First-principles data

formula, symmetry, system, functional, remark, result, lab value
InGeTaO6, P-31c, -, r²SCAN, -, mean Bader charge on indium atoms 2.07 e; mean Bader charge on germanium atoms 2.55 e; mean Bader charge on tantalum atoms 3.03 e; mean Bader charge on oxygen atoms -1.28 e, -
Ba2CeThP4, P2/m, -, r2SCAN+rVV10, -, volume 29 Å3/atom, -
CeSn3, Pm-3m, -, revPBE+D3, -, K0 69 GPa, bulk modulus = 54.3 GPa (Cu3Au type)
Ag4CoF7, P-1, -, r2SCAN+U, -, formation energy relative to the convex hull 35 meV atom⁻¹; density 6.24 g/cm3, -
CuZnF4, C2/c, "(101)-oriented surface, 2 F termination above CuZn, from the bulk band edges", r²SCAN, -, E_vac − E_CBM 5.7 eV, -
GeSiBr, P-3m1, -, HSE06, -, calculated lowest direct bandgap 1.26 eV, -
Ti3CAs, Cmcm, -, "a learned potential, quasi-harmonic to first order, on a structure that the potential relaxed and DFT didn't", -, "αL (directional avg., 300 K, ML potential) 7.3 ×10⁻⁶ K⁻¹; average coefficient of linear thermal expansion between 300 and 1000 K from a machine-learned interatomic potential 8.3 ×10⁻⁶ K⁻¹; thermodynamic Grüneisen parameter at 300 K computed with a machine-learned interatomic potential 1.46; constant-volume temperature derivative of pressure at 300 K from a machine-learned force field 3.62 MPa/K; linear thermal expansion coefficient along the a axis at 300 K from a machine-learning potential 6.6 ×10⁻⁶ K⁻¹; b-axis CTE at 300 K (ML potential) 9.4 ×10⁻⁶ K⁻¹", -
Mg3Be4Te7, P21, -, G0W0 with spin-orbit coupling, -, calculated E_gap 3.6 eV, -
Ru2ZnSi2, P4/mbm, -, r²SCAN, -, DOS at the Fermi level 0.36 per eV per atom, -
BaAg2GeSe3S, P1, negative charge carriers (e⁻), r2SCAN + spin-orbit coupling, "The undoped crystal's own electrons and holes change the coefficient by 10 μV/K or more up to 10¹⁹ per cm³ at 900 K, and the second set's often at heavier doping and lower temperature too. Those values hang on the gap, and on giving electrons and holes the same relaxation time. r2SCAN usually makes a gap too narrow. HSE06 gives these bands a gap of 1.13 eV", Seebeck coefficient S at T = 900 K and doping concentration 1e+18 cm⁻³ -219 μV K⁻¹; Seebeck coefficient S at T = 900 K and doping concentration 1e+19 cm⁻³ -371 μV K⁻¹; Seebeck coefficient S at T = 900 K and doping concentration 1e+20 cm⁻³ -198 μV K⁻¹; Seebeck coefficient S at T = 900 K and doping concentration 1e+21 cm⁻³ -80 μV K⁻¹, -
MgGeB2O6, C2/c, -, r²SCAN, -, rms displacement u_rms of B along [100] at T = 298 K 0.058 Å; rms displacement of B along the b axis at 298 K 0.061 Å; root-mean-square displacement of boron along the c axis at 298 K 0.067 Å; rms displacement u_rms of O along [100] at T = 298 K 0.064 Å; rms displacement of O along the b axis at 298 K 0.066 Å; root-mean-square displacement of oxygen along the c axis at 298 K 0.063 Å, -
VW3Mo6, P21/m, -, r²SCAN, -, volume 15 Å3/atom, -
Sb2S2Te, -, "sheet, two layers, turned 180°, S over S", LDA, -, ionisation energy 6.0 eV, -
Mg2LaScMn4Al2, C222, -, PET-OMat-S (machine-learned potential), -, Hill-averaged shear modulus GH 24.57 GPa; E_VRH 65.86 GPa; maximum zone-centre phonon frequency ω_max of the modelled cell 328.8 1/cm; formation energy referenced to the I-4m2 phases of MgLaMn2Al and MgScMn2Al 18.23 meV atom⁻¹; Hill-averaged Poisson ratio 0.340; longitudinal acoustic velocity (polycrystalline average) 4.698 km/s, -
WPdB, Cmcm, -, r²SCAN, -, imaginary part of the interband dielectric function at 3 eV 17; imaginary part of the interband dielectric function at 5 eV 8.1, -
anti-NiAs-type NbN, -, -, PBEsol, -, density of states N(E) averaged over approximately EF ± 0.4 eV 0.218 states/eV per atom, -
LaPtCl, R-3m, -, r2SCAN+rVV10, -, area-normalized exfoliation energy 15.0 meV Å⁻²; E_exfol/atom 40 meV atom⁻¹; monolayer IP 5.31 eV, -
chalcopyrite GaAlAs2, -, "Mg at the Ga position, under the most favorable growth conditions for the defect", r2SCAN with HSE06 band edges, -, formation energy for EF in the middle of the band gap 0.19 eV, -
rock-salt NaCl, Fm-3m, -, r²SCAN, -, shear modulus 17.1 GPa; elastic modulus 42.5 GPa; Poisson's ratio 0.24; density 2.20 g/cm3; bulk modulus B 27.5 GPa; universal anisotropy index A^U 0.40, "shear modulus = 15 GPa (halite), Young's modulus = 40 GPa (rock salt), Poisson's ratio = 0.25 (rock salt), density = 2.2 g/cm³ (rocksalt, 298 K), bulk modulus = 23.8 GPa (302 K, ultrasonic)"
Ba3PtO4, I4/mmm, ε_biax = +0.5% in the (001) plane, r²SCAN, -, lowest ω_opt(Γ) (< 0 if imaginary) 30.77 1/cm; average ε∞ 5.007; static refractive index n(0) averaged over directions 2.238; refractive index difference ne − no -0.208, -
KBaNb2O6, Fm-3m, (110) surface, r²SCAN, -, workfunction 3.3 eV, -
SrCeVO4, I4mm, -, r2SCAN+U shifted to the HSE06 gap, -, calculated absorption threshold measured from the band-gap energy 1.11 eV; photon energy at which the direct absorption coefficient reaches 10 μm⁻¹ 3.71 eV, -
W6Mo, Fmmm, -, PBEsol, -, volume 16 Å3/atom, -
Na2Cu2ThS4, C2/m, -, r²SCAN, -, energy separation ΔE to the next valence band 0.33 eV, -